Calculated properties

| compound | space group | case | experiment | theory | remark | result |
|---|---|---|---|---|---|---|
| AgUNbO6 | P-31c | - | - | r²SCAN shifted to the HSE06 gap | - | refractive index for 589 nm light polarised normal to the c axis 2.48; refractive index at 589 nm for light polarized along c 2.18 |
| KSrIrWO6 | F-43m | - | - | PBEsol | - | calculated E_gap 1.16 eV |
| K2ZnCl2F2 | I4/mmm | - | - | r2SCAN | - | absolute value of eQV_zz/h at the zinc nucleus 9.85 MHz; highest-frequency Zn NQR line 2.95 MHz; electric field gradient Vzz at Cl 8.93 ×10²¹ V/m²; Cl-site field-gradient asymmetry parameter 0.00; absolute value of eQV_zz/h at the chlorine nucleus 17.6 MHz; highest-frequency Cl NQR line 8.82 MHz |
| LiUI4 | C2/m | - | - | r²SCAN+rVV10 | - | average partial charge on lithium by Bader partitioning 0.91 e; average partial charge on uranium by Bader partitioning 1.84 e; average partial charge on iodine by Bader partitioning -0.69 e |
| ordered Mg0.5Zn0.5S | Pmn21 | - | - | r2SCAN | - | vibrational Helmholtz energy A_vib at 50 K 42 meV/atom; vibrational Helmholtz energy A_vib at 100 K 40 meV/atom; vibrational Helmholtz energy A_vib at 200 K 26 meV/atom; vibrational Helmholtz energy A_vib at 298 K 2 meV/atom; vibrational Helmholtz energy A_vib at 600 K -112 meV/atom; vibrational Helmholtz energy A_vib at 1000 K -322 meV/atom |
| hafnium germanate | I41/a | conduction electrons | - | HSE06 + SOC | - | peak τ-scaled power factor σS²/τ at 300 K 18 ×10¹⁰ W/(m K² s); peak τ-scaled power factor σS²/τ at 600 K 47 ×10¹⁰ W/(m K² s); peak τ-scaled power factor σS²/τ at 900 K 68 ×10¹⁰ W/(m K² s) |
| rubidium hexafluorotantalate | Fm-3m | - | - | SG4 | - | frequency of the lowest Γ-point optical mode (negative values denote imaginary frequencies) 17.25 cm-1; average ε∞ 1.687; direction-averaged n(0) 1.299; refractive index difference ne − no 0.000 |
| Sr2ZnAsBi | P21/m | - | - | PBEsol | - | atomic volume 30.9 Å³/atom |
| c-silicon | - | Cu_i-C_Si | - | HSE06 | the host may rearrange around C_Si–Cu_i(-1); shallow levels aren't counted | minimum stable charge -1 e |
| corkite (PbFe3(PO4)(SO4)(OH)6) | - | - | refractive index = 1.93 (corkite, at 589 nm, in the basal plane) | r²SCAN+U shifted to the HSE06 gap | - | refractive index for 589 nm light polarised normal to the c axis 1.90; refractive index at 589 nm for light polarized along c 1.93 |
| Ca2Pd(PO4)2 | C2/m | holes | - | HSE06 + SOC | The holes are so heavy that they may hop rather than move in bands, which the calculation assumes | peak τ-scaled power factor σS²/τ at 300 K 14 ×10¹⁰ W/(m K² s); peak τ-scaled power factor σS²/τ at 600 K 16 ×10¹⁰ W/(m K² s); peak τ-scaled power factor σS²/τ at 900 K 16 ×10¹⁰ W/(m K² s) |
| CaFe3Ti4O12 | Im-3 | - | - | GW (G0W0@r²SCAN) | - | separation of the spin-resolved valence band edges Ev↑ and Ev↓ 1.26 eV; separation of the spin-resolved conduction band edges Ec↑ and Ec↓ 0.00 eV; quasiparticle residue at the top of the valence band 0.57; QP weight at the CBM 0.71 |
| YScN2 | Pmmn | +0.75% biaxial strain in the (001) plane | - | r2SCAN | - | longest Sc–neighbour distance in the first coordination sphere 2.386 Å; relative change in the (001) interplanar spacing -0.346 % |
| FeCoPd3 | P21/m | - | - | r²SCAN + SOC | - | Co orbital moment for magnetization along the b axis 0.080 μ_B |
| BaFePtP2 | F222 | -3% uniaxial strain along [110] | - | HSE12 | - | calculated E_gap 0.00 eV |
| Ba3Mg2Cu2P4 | P-3m1 | - | - | r2SCAN | - | formation energy relative to the convex hull 8 meV/atom; cohesive energy per atom 3.80 eV per atom; ρ 4.45 g/cm³ |
| MgNiSi | P63mc | - | - | r2SCAN | - | incompressibility 108 GPa |
| Cr2Ru2N | R-3m | - | - | r²SCAN + SOC | - | magnetic anisotropy constant K 0.15 MJ/m³; magnetocrystalline anisotropy energy 0.027 meV per magnetic atom |
| Sc10As3Se3 | P-62m | - | - | r2SCAN | - | elastic constant C11 179 GPa; elastic constant C12 65.5 GPa; elastic constant C13 41.5 GPa; elastic constant C33 168 GPa; elastic constant C44 45.2 GPa |
| RbBiSeS | R3m | - | - | r²SCAN+rVV10 shifted to the HSE06 gap | - | long-wavelength refractive index 2.82; ε∞ 7.95; refractive index n (λ = 589 nm) 3.22; long-wavelength birefringence 0.275; double refraction for 589 nm light 0.462; direct absorption edge (α = 1 μm⁻¹) 2.46 eV |
| RbLiPa2S5 | I4/mcm | - | - | r2SCAN | - | μ_Pa 0.81 μ_B |
| Sb2OSe2 | Cmc21 | - | - | PBEsol | - | E_f -0.53 eV per atom |
| W2Ge3 | I4/mmm | - | - | HSE06 | - | calculated E_gap 0.00 eV |
| BaTaV2O8 | P1 | - | - | r²SCAN+U | - | O 2p electron count per atom (filled states) 4.9; band center ε_2p − E_VBM of occupied O states -4.62 eV |
| KBC4O8 | Cmcm | - | - | r2SCAN | - | O 2p electron count per atom (filled states) 4.7; band center ε_2p − E_VBM of occupied O states -3.63 eV |
| ordered Cs0.5Rb0.5CdSb | P-3m1 | - | - | r²SCAN+rVV10 | - | electron effective mass 0.05 m_e |
| Mg2HgTe3 | Cc | V_Hg^0 | - | r²SCAN+rVV10 | - | M_tot(with vacancy) − M_tot(pristine) 0.00 μ_B |
| Li5MnPt6 | Immm | - | - | r2SCAN | not the ground state | density of states within about 0.4 eV of the Fermi energy 0.386 states/eV per atom; spin polarization near the Fermi level 7.17 %; Voigt–Reuss–Hill shear modulus 48.27 GPa; VRH-averaged elastic modulus E 126.6 GPa; largest on-site spin moment 4.072 μ_B; ν_VRH 0.311 |
| Cu3MnO6 | Cmmm | - | - | r²SCAN+U | - | plasma frequency ωp 1.55 eV; root-mean-square Fermi velocity 2.17 ×10⁵ m/s; ρλ 47.6 ×10⁻¹⁶ Ω m²; ħω_p,min 0.67 eV; maximum Drude plasma frequency 2.05 eV; best-axis ρλ 30.2 ×10⁻¹⁶ Ω m² |
| Fm-3m LiBr(110) on P21/c As2S3(010) | - | - | - | r²SCAN+rVV10 | - | work of interfacial separation 0.20 J m-2; shortest interatomic distance across the interface 2.93 Å; interfacial dipole 0.23 eV |
| HfNbN2 | Pmma | - | - | PBEsol | - | frequency of the lowest Γ-point optical mode (negative values denote imaginary frequencies) 134.7 cm-1; electron-phonon coupling strength λ 0.479; mean free path of electrons at 300 K 4.975 nm |
| Y3Pt7Ge2 | Cmmm | - | - | r2SCAN | - | real permittivity ε′ at 633 nm -0.43; imaginary part of the dielectric function at 633 nm 20 |